First-principles data

compound & space group & system & method & remark & result \\
\hline
Sr2CaGa2 & P4/mbm & - & r²SCAN & - & ρλ along the worst axis 27.7 ×10⁻¹⁶ Ω m²; current spin polarization -4 % \\
C12H14Br2I4N2Pb & P21/c & - & r2SCAN+rVV10 & - & principal component of the electric field gradient at the nitrogen site 1.74 ×10²¹ V/m²; EFG asymmetry parameter η at the N site 0.24; magnitude of CQ(N) 0.861 MHz; frequency of the uppermost N NQR line 0.698 MHz; principal component of the electric field gradient at the lead site -11.4 ×10²¹ V/m²; EFG asymmetry parameter η at the Pb site 0.74 \\
Ba2Pt6GeAs & R-3m & - & r²SCAN & - & elastic constant C11 177 GPa; elastic constant C12 96.8 GPa; elastic constant C13 90.3 GPa; elastic constant C33 158 GPa; elastic constant C44 22.7 GPa; elastic constant C14 -9.3 GPa \\
ScNi4Sb & F-43m & - & r²SCAN & - & EFG asymmetry parameter η at the Sb site 0.00; magnitude of CQ(Sb) 10.1 MHz; frequency of the uppermost Sb NQR line 3.04 MHz \\
SrGaSn & P63/mmc & - & r²SCAN & - & mean atoms-in-molecules (AIM) basin volume for Sr 20.7 Å³; mean atoms-in-molecules (AIM) basin volume for Ga 25.1 Å³; mean atoms-in-molecules (AIM) basin volume for Sn 39.4 Å³ \\
Li2O2 & P-6m2 & - & r²SCAN & - & ion-clamped dielectric constant 2.74; ionic dielectric constant ε_ion 6.69; real part of the refractive index 1.65; optical birefringence 0.291; sub-bandgap reflectance 0.061; electronic dipole polarizability 2.86 Å³ per formula unit \\
Li3NbO4 & P2/c & Mn_Li, 2f site at (0.5, 0.87, 0.25) & DD-RSH-CAM & further charges may be stable & transition level ε(3+/2+) measured from the VBM 2.02 eV; transition level ε(3+/2+) measured down from the CBM 5.02 eV; transition level ε(2+/+) measured from the VBM 3.14 eV; transition level ε(2+/+) measured down from the CBM 3.90 eV \\
BiSn2Te4 & R-3m & - & RPBE & on (0001) & PZC (RPBE) 0.15 V; areal double-layer capacitance Cdl from DFT-RPBE 13.8 μF/cm² \\
CaCuAs & P63/mmc & - & vdW-DF2 & - & heat of formation -0.84 eV per atom \\
BaPdSi & P213 & (100) surface, outermost layer Si, subsurface Ba & r²SCAN & - & work function φ 2.96 eV \\
Ba4CdIn & P4/mmm & - & r²SCAN & - & real part of the dielectric constant at a wavelength of 633 nm -5.6; imaginary part of the dielectric constant at a wavelength of 633 nm 9.0 \\
trigonal ZrTe2 (0001) on a cubic CdS (111)A substrate & - & - & r2SCAN+rVV10 & this method failed a lab check: work of separation & W_sep 0.38 J/m2 \\
RbTlSc2Se4 & P-6m2 & - & rSCAN & doubtful: it includes the strain energy of another functional's geometry & heat of formation -1.65 eV per atom \\
delafossite AgScO2 & - & - & SevenNet-l3i5+D3(BJ) (machine-learned potential) & - & heat of formation -2.32 eV per atom \\
W (110) coating on Hf-terminated SrHfO3 (010) & - & - & r2SCAN+rVV10 with HSE06 band edges & - & electron injection barrier 2.11 eV \\
Mg2La & Fd-3m & with the lattice vectors of Mg2Y & SevenNet-l3i5 (machine-learned potential) & without LO-TO splitting & highest-frequency Γ mode without LO–TO splitting 313 cm⁻¹ \\
BaIn4Se7 & Pmn21 & (100) surface & r2SCAN+rVV10 & - & surface energy 0.53 J/m2 \\
Ba2Ge & Fm-3m & - & r²SCAN & - & energy above the convex hull 37 meV atom⁻¹; cohesive energy (E_coh) 3.25 eV per atom; crystallographic density Dx 4.47 g/cc \\
Mg2Al2O5 & P63/mmc & - & r²SCAN & - & V/N 10.1 Å³ per atom \\
LaPd2Al2 & P4/nmm & - & rev-vdW-DF2 & - & calculated band gap 0.00 eV \\
CsScIn2Br6 & P21/c & - & r2SCAN+rVV10 & - & magnitude of CQ(Sc) 4.04 MHz; frequency of the uppermost Sc NQR line 0.827 MHz; principal component of the electric field gradient at the indium site 2.75 ×10²¹ V/m²; EFG asymmetry parameter η at the In site 0.13; magnitude of CQ(In) 51.3 MHz; frequency of the uppermost In NQR line 8.53 MHz \\
Mg2AsN3 & Cmc21 & Mo_As & r2SCAN with HSE06 band edges & - & zero-phonon line energy E_ZPL for capture of a hole by the defect with charge 0 2.37 eV; Franck–Condon shift for hole capture at charge 0 0.72 eV; ⟨ħω⟩ (h⁺ capture, initial q = 0) 83 meV; lower-bound estimate of the Huang–Rhys parameter S for hole trapping in charge state 0 8.6; PL band maximum ħω_max for radiative capture of a VBM hole in charge state 0 1.65 eV \\
MgZn2Cr3O8 & R-3m & - & r2SCAN+U & - & mean atoms-in-molecules (AIM) basin volume for Mg 4.4 Å³; mean atoms-in-molecules (AIM) basin volume for Zn 10.6 Å³; mean atoms-in-molecules (AIM) basin volume for Cr 7.3 Å³; mean atoms-in-molecules (AIM) basin volume for O 12.0 Å³ \\
AgCrSnS4 & Imma & (110) surface, outermost layer a half layer of Ag, subsurface S, from the bulk band edges & r²SCAN & - & surface EA 4.92 eV \\